Simulation summary

ScC (Pnma) / r2SCAN meta-GGA / ρλ figure of merit along the worst transport axis: 58.4 ×10⁻¹⁶ Ω m²
BaSr2O3 (Immm), p-type transport / HSE06+SOC / thermoelectric power (TEP) at 300 K with doping of 1e+18 per cubic centimetre: 721 μV/K / thermoelectric power (TEP) at 300 K with doping of 1e+19 per cubic centimetre: 522 μV/K / thermoelectric power (TEP) at 300 K with doping of 1e+20 per cubic centimetre: 324 μV/K / thermoelectric power (TEP) at 300 K with doping of 1e+21 per cubic centimetre: 127 μV/K
SrTiH4 (R-3m), at a pressure of 6 GPa / PET-MAD-S 1.6 (machine-learned potential) (remark: without LO-TO splitting) / highest Γ-point phonon frequency: 1496 1/cm
NaSbTeO6 (P321) / HSE06 hybrid DFT / theoretical bandgap energy: 3.3 eV
Ac2NiCoO6 (R-3) / r2SCAN+U / basal-plane hole effective mass: 0.52 mₑ / c-axis hole effective mass: 0.50 mₑ
Y4Ga3Ge (Pmm2) / r2SCAN, from the Fermi surface / ⟨ω_p⟩: 2.83 eV
Cu2AsSeS2 (Cmc2_1) / r2SCAN meta-GGA (remark: has imaginary modes; without LO-TO splitting) / highest Γ-point phonon frequency: 315 1/cm
Hf6NiSb2 (P-62m), keeping the Hf6NiGa2 lattice / PET-OMat-S (machine-learned potential) / lowest optical phonon frequency at Γ (imaginary shown as negative): 70.21 1/cm
Pt3Ga2Ge (P21/m) / r2SCAN meta-GGA / 4s-projected electron count per Ge site in the occupied bands: 1.5 / centre of gravity of the occupied Ge 4s states with respect to the Fermi energy: -9.09 eV / 4p-projected electron count per Ge site in the occupied bands: 2.6 / centre of gravity of the occupied Ge 4p states with respect to the Fermi energy: -4.57 eV
BaAg2Se2 (Pnma) / r2SCAN+SOC / valence-band spin splitting: 0.00 meV / spin-splitting coefficient α_VB: 0.00 eV Å / spin splitting of the conduction band: 0.00 meV / SOC-induced spin-splitting parameter α (conduction band): 0.00 eV Å
Ta2Cu (P2_1/m) / GGA-PBEsol / atomic volume: 16 Å³ per atom
CoMn3O8 (R-3m) / r2SCAN+U+rVV10 / T_CW: 117 K
(001)-oriented Pr3NS3 surface (Pnma), outermost layer S, subsurface S, Pr, Pr, Pr, NS, NS, Pr, Pr, Pr, S, S, S, S and 2 Pr, from the bulk band edges / HSE06 hybrid DFT (remark: 4f levels left out) / surface ionization potential: 6.0 eV
AcSc(BO3)2 (R-3) / r2SCAN meta-GGA / atomic volume: 12 Å³ per atom
LiCuZn6 (Pmm2) / r2SCAN meta-GGA / ε_2^inter(3 eV): 16 / ε_2^inter(5 eV): 3.7
Zr5CBi3 (P6_3/mcm) / r2SCAN meta-GGA / small-sphere absorption in water over the 400–700 nm range: 14 μm²/μm³ / small-sphere absorption in water over the 700–1350 nm range: 4.9 μm²/μm³